First-principles data

Within r2SCAN+rVV10, amorphous indium-arsenic-selenium (17 at.% In, 29 at.% As and 54 at.% Se) (remark: a learned potential made the glass; its conductivities tend to be high) is found to have an amorphous limit of thermal conductivity (Cahill–Pohl) at room temperature of 0.31 W m-1 K-1, a κ_min (Cahill-Pohl, high-T limit) of 0.31 W m-1 K-1, a P-wave velocity VP of 2.49 km/s and a transverse sound speed cT of 1.35 km/s. Within r²SCAN, Sc3Mg5 [Im-3m] is found to have a Sc 3d orbital occupancy per atom of 2.1 and a mean energy of the filled scandium 3d states measured from the Fermi level of -1.00 eV. monoclinic Bi2Se3O10 (110) grown on fluorite ThO2 (111) was studied in r2SCAN+rVV10 with HSE06 band edges, where its valence band offset (Bi2Se3O10 relative to ThO2) equals -0.37 eV. Within r2SCAN+rVV10, SrIn8Bi6 [R-3, rhombohedral] is found to have a plasma energy of 2.93 eV, a vF,rms of 4.90 ×10⁵ m/s, a figure of merit ρ0λ of 30.0 ×10⁻¹⁶ Ω m², a lowest plasma frequency ωp of 2.39 eV, an ωp,max of 3.16 eV and a ρ0λ along the best axis of 26.5 ×10⁻¹⁶ Ω m². Within HSE06 + SOC, holes in CaAu2F12 [C2] (remark: The holes are so heavy that they may hop rather than move in bands, which the calculation assumes) is found to have a Seebeck coefficient S at T = 900 K and doping concentration 1e+18 cm⁻³ of 867 uV/K, a Seebeck coefficient S at T = 900 K and doping concentration 1e+19 cm⁻³ of 668 uV/K, a Seebeck coefficient S at T = 900 K and doping concentration 1e+20 cm⁻³ of 470 uV/K and a Seebeck coefficient S at T = 900 K and doping concentration 1e+21 cm⁻³ of 268 uV/K. Within WC, CaLaRhCo [Amm2, orthorhombic] (remark: doubtful: it includes the strain energy of another functional's geometry) is found to have a ΔHf of -0.18 eV per atom. KAuCdS2 [P2/c, monoclinic] was studied in GLLB-SC, where its direction-averaged hole mass mh (harmonic mean) equals 1.091 m0. Sn on In's site next to interstitial H in InGaZnO4 [P2/m] (an ordered alloy) was studied in r²SCAN (remark: at or just beyond a band edge in HSE06), where its E(+2/0) - E_VBM equals 2.30 eV. Within HSE06+BSE, PbMg2Cl6 [P-31m, trigonal] (+3.38% [1-100]/[11-20] shear strain) is found to have a binding energy E_bind of the lowest momentum-direct exciton of 0.868 eV, an energy of the lowest optically active exciton of 4.388 eV, an E_onset (α = 10 μm⁻¹) of 4.202 eV, a reflectivity R(λ = 589 nm) of 12.90 % and an index of refraction n for 589 nm light of 2.121. A neutral Si vacancy in rhombohedral Ca3SiO5 [R3m] (site 3a at 0 0 0.44, Si-rich) was studied in r²SCAN (remark: Another defect let the crystal relax to a form that is 6 meV per atom lower, so the crystal is unstable at 0 K, and these numbers are for the undistorted form), where its change in total magnetic moment equals 0.0 Bohr magnetons. Within r2SCAN+rVV10, amorphous germanium-tellurium-selenium (6 at.% Ge, 34 at.% Te and 60 at.% Se) (remark: a learned potential made the glass; its conductivities tend to be high) is found to have an amorphous limit of thermal conductivity (Cahill–Pohl) at room temperature of 0.22 W m-1 K-1, a κ_min (Cahill-Pohl, high-T limit) of 0.22 W m-1 K-1, a P-wave velocity VP of 2.00 km/s and a transverse sound speed cT of 1.07 km/s. Y4ZnSe2 [C2/m, monoclinic] was studied in r2SCAN+rVV10, where its Y–Se nearest-neighbor distance equals 2.85 Å and its Y–Zn nearest-neighbor distance equals 2.86 Å. Sc2MgAu4Sn [R-3m, rhombohedral] was studied in r²SCAN, where its plasma energy equals 4.25 eV, its vF,rms equals 5.37 ×10⁵ m/s, its figure of merit ρ0λ equals 15.6 ×10⁻¹⁶ Ω m², its lowest plasma frequency ωp equals 4.22 eV, its ωp,max equals 4.32 eV and its ρ0λ along the best axis equals 14.7 ×10⁻¹⁶ Ω m². Within r2SCAN+rVV10, Ga4SnO8 [C2/m, monoclinic] (NM calculation) is found to have a mean atomic volume of 11.4 A^3/atom. Within AMSET without the carriers' screening of phonons (r2SCAN's bands fitted to HSE06's, with spin-orbit coupling), AgZn2InS4 [I-42m, tetragonal] is found to have a μn at 600 K from AMSET of 94 cm2/V·s, a peak n-type thermoelectric power factor S²σ at 600 K from AMSET of 4.0 μW/(cm K²), an n-type Seebeck coefficient S (10¹⁹ cm⁻³, 600 K, AMSET) of -184 uV/K, a ZT at optimal n-type doping (T = 600 K, assumed κL) of 0.20, a μe (AMSET, 600 K, second-best axis) of 93 cm2/V·s and an inverse electron lifetime due to polar phonons in the impurity-free crystal at 600 K of 85.9 per ps. The point defect Vac_Hf in HfSnSi2O7 [C2, monoclinic] was studied in r2SCAN with HSE06 band edges (remark: further charges may be stable), where its no. of unpaired electrons for defect charge 0 equals 0.00, its no. of unpaired electrons for defect charge -3 equals 1 and its no. of unpaired electrons for defect charge -4 equals 0.00. Within BEEF-vdW, Ta2NiPd3Au2 [C222, orthorhombic] is found to have a ΔHf of -0.21 eV per atom. Within r²SCAN, ZrB [Pnma] is found to have a B NQCC (absolute value) of 0.328 MHz and a highest pure quadrupole resonance frequency of boron of 0.168 MHz. Within r²SCAN, AuO [P2_1/c, monoclinic] is found to have a ν of the strongest IR band of 634 cm⁻¹, an intensity of the strongest IR band of 277 km/mol, a summed IR intensity ΣI_IR of 578 km/mol and a largest ωLO among the polar modes of 666 cm⁻¹. Ca3Al2Ge2 [Immm, orthorhombic] was studied in HSE06 + SOC, where its undoped c-axis Seebeck coefficient at room temperature equals -6 uV/K, its undoped c-axis Seebeck coefficient at 600 K equals -16 uV/K and its undoped c-axis Seebeck coefficient at 900 K equals -29 uV/K. Within r²SCAN, Sr2Pd6ZnB [R-3m, rhombohedral] is found to have a reflectance dip wavelength of 460 nm and a reflectance at the dip of 50 %. ZrSnSe4 [Imm2] was studied in r²SCAN (remark: doubtful: it includes the strain energy of another functional's geometry), where its ΔHf equals -0.95 eV per atom. The point defect Mg_Tm in CsTmZnSe3 [Cmcm, orthorhombic] (Δμ at the growth limit of lowest defect ΔHf) was studied in r2SCAN+rVV10 with HSE06 band edges (remark: further charges may be stable), where its formation energy (EF = Eg/2) equals -0.38 eV. C13H14N2O3S [P-1, triclinic] was studied in r2SCAN+rVV10, where its C24 equals -1.8 GPa, its C25 equals -1.8 GPa, its C26 equals -0.4 GPa, its C34 equals 3.3 GPa, its C35 equals -4.4 GPa and its C36 equals -0.5 GPa.